Calculations on TiCu2Al (space group Fm-3m, cubic) with r²SCAN yield a unit-cell volume of 213.9 Å³ and a number of formula units Z of 4.
Calculations on LaTa2O5N (space group Pnma, orthorhombic) with r²SCAN yield a cell volume (36 atoms) of 470.9 Å³.
Calculations on PON (space group C2, monoclinic) with r²SCAN yield a unit-cell volume (Z = 8) of 303.8 Å³.
Calculations on zinc-blende AlP (space group F-43m) with HSEsol yield a unit cell volume of 162.2 Å³ and a number of formula units Z of 4.
With r2SCAN+D3(BJ), we obtain for NbCl5 (space group P21/c, monoclinic) a unit cell volume of 699.1 Å³ and a number of formula units Z of 4.
Calculations on Ti4MoCo3 (space group P4/mmm, tetragonal) with r²SCAN yield a volume of the conventional unit cell (Z = 1) of 108.8 Å³.
With r²SCAN, we obtain for LaPdSn2 (space group Pnma, orthorhombic) a cell volume V (16 atoms) of 393.2 Å³.
With optB86b-vdW, we obtain for inverse Heusler Fe2CoSi (space group F-43m) a unit cell volume (16 atoms) of 172.8 Å³.
With GGA-PBEsol, we obtain for Pb2SnTiO6 (space group P4/mmm, tetragonal) a unit-cell volume of 127.9 Å³ and a number of formula units Z of 1.
With GGA-PBEsol, we obtain for Pd2P4S11O (space group P2, monoclinic) a unit cell volume of 374.8 Å³, a number of formula units Z of 1 and a volume per atom of 20.82 Å³.
With GGA-PBE, we obtain for LiSiBO4 (space group I-4, tetragonal) a unit cell volume of 135.9 Å³ and a number of formula units Z of 2.
Calculations on NbV2Ga3 (space group C2/m, monoclinic) with DFT-LDA yield a volume of the conventional unit cell (Z = 2) of 168.6 Å³.
Calculations on CrTe (space group P4/nmm, tetragonal) with r2SCAN+rVV10 yield a unit cell volume of 115.4 Å³, a number of formula units Z of 2 and a volume per atom of 28.85 Å³.
With r²SCAN, we obtain for BaAg2In6 (space group P4/mmm, tetragonal) a cell volume of 239.3 Å³ and a number of atoms in the cell of 9.
Calculations on SnS2 (space group Fdd2, orthorhombic) with PET-OMAD-S (machine-learned potential) (remark: doubtful: it relaxed to a cell whose proportions differ from the given one's by over 8%) yield a cell volume V (Z = 8) of 656.9 Å³.
Calculations on Sr3CaCl8 (space group Pm-3m, cubic) with PET-OMat-S (machine-learned potential) yield a unit-cell volume of 339.0 Å³ and a number of formula units Z of 1.
With GGA-PBEsol, we obtain for GaSe (space group Fm-3m, cubic) a unit cell volume (8 atoms) of 160.2 Å³.
Calculations on ZrAuSb (space group Pnma, orthorhombic) with r²SCAN yield a cell volume (12 atoms) of 258.2 Å³.
Calculations on Cd2SeTe (space group R3m) with GGA-PBE yield a cell volume (hexagonal axes) of 395.6 Å³ and a number of formula units Z of 3.
With r²SCAN, we obtain for La2CoPtC (space group P4/mmm, tetragonal) a unit cell volume (Z = 1) of 102.2 Å³ and a volume per atom of 20.44 Å³.
Calculations on CuAu3Ag2In4Sn2 (space group Fmm2) with GGA-PBEsol yield a conventional cell volume of 1049 Å³, a number of atoms in the cell of 48 and a volume per atom of 21.85 Å³.
Calculations on Co2SiP4 (space group Fd-3m, cubic) with r²SCAN yield a cell volume V of 840.6 Å³ and a number of atoms in the cell of 56.
With r²SCAN, we obtain for K2CdSn (space group Cmcm, orthorhombic) a unit cell volume of 605.4 Å³, a number of formula units Z of 4 and a volume per atom of 37.84 Å³.
Calculations on W2P3 (space group C2/m) with r²SCAN yield a cell volume of 311.2 Å³, a number of formula units Z of 4 and a volume per atom of 15.56 Å³.
With optB88-vdW, we obtain for CsCl-type TlI a unit-cell volume (2 atoms) of 75.72 Å³.
Calculations on Cr3O8 (space group P-1) with HSE yield a unit cell volume (Z = 1) of 172.5 Å³.
With r2SCAN+U, we obtain for FePdCl6 (space group C2, monoclinic) a unit cell volume (Z = 2) of 396.2 Å³ and a volume per atom of 24.76 Å³.
Calculations on MgCd2Se2Te (space group Imm2, orthorhombic) with PET-OMat-S (machine-learned potential) yield a unit cell volume (Z = 2) of 372.9 Å³ and a volume per atom of 31.08 Å³.
Calculations on La5Au3 (space group C2/m, monoclinic) with r²SCAN yield a volume of the conventional unit cell of 964.5 Å³ and a number of atoms in the cell of 32.
Calculations on CaAu(SeO3)2 (space group C2/c, monoclinic) with r²SCAN yield a cell volume V of 613.6 Å³, a number of formula units Z of 4 and a volume per atom of 15.34 Å³.
Calculations on Heusler MnRu2Si with GGA-PBEsol yield a unit cell volume of 199.9 Å³, a number of atoms in the cell of 16 and a volume per atom of 12.49 Å³.
With r²SCAN, we obtain for ZrNb2Ge6 (space group C222, orthorhombic) a unit-cell volume (Z = 2) of 301.5 Å³ and a volume per atom of 16.75 Å³.